Computed values

Task: estimate the a dielectric-dependent hybrid + SOC result for β-Al0.5In0.5GaO3/β-Ga2O3 on β-Al1.25In0.5Ga0.25O3(001).
Answer: electron barrier from the first layer into the second 0.019 eV, computed first layer's gap 4.789 eV and computed second layer's gap 4.970 eV

Q: What does HSE06 + SOC give for the interface of In₀.₁₈₇₅Al₀.₈₁₂₅As₀.₅₆₂₅Sb₀.₄₃₇₅ with In₀.₄₃₇₅Al₀.₅₆₂₅As₀.₇₅Sb₀.₂₅ on InP(001)?
A: The electron barrier from the first layer into the second is -0.304 eV, the hole barrier from the first layer into the second is 0.002 eV, the computed first layer's gap is 1.549 eV and the computed second layer's gap is 1.247 eV.